Calculated properties

Crystal; Symmetry; Method; Result
Ni3Ca2B6; #65; PBE; "volume of the conventional unit cell (22 atoms) 233.9 Å³; volume per atom 10.63 Å³"
perovskite lanthanum titanium trioxide; #62; CHGNet 0.3.0 (machine-learned potential); cell volume (Z = 4) 252.6 Å³
NiFe3B2; #42; HSE06; "unit cell volume 221.9 Å³; number of formula units Z 4"
Nb3Ta3Ti2; #71; r2SCAN; "conventional cell volume 285.2 Å³; number of formula units Z 2"
HgAg3Pd4; #12; r2SCAN; "volume of the conventional unit cell 261.4 Å³; number of formula units Z 2; volume per atom 16.34 Å³"
AlInF4; #15; r2SCAN; "unit cell volume 321.8 Å³; number of formula units Z 4"
2H-aluminium phosphide; -; PBEsol; "unit-cell volume 81.87 Å³; number of atoms in the cell 4; volume per atom 20.47 Å³"
Cu3Sc; #225; PBEsol; "conventional cell volume 218.7 Å³; number of formula units Z 4; volume per atom 13.67 Å³"
TiVSi2; P4/mmm; r2SCAN; "unit cell volume 61.59 Å³; number of atoms in the cell 4; volume per atom 15.40 Å³"
MoCrC; P3m1; PET-OMat-S (machine-learned potential); "unit cell volume 33.75 Å³; number of formula units Z 1"
tetrafluoromethane phase II; -; rev-vdW-DF2; volume of the conventional unit cell (Z = 4) 268.6 Å³
Sn6Cu3Ag2Pd; #156; r2SCAN; volume of the conventional unit cell (12 atoms) 244.1 Å³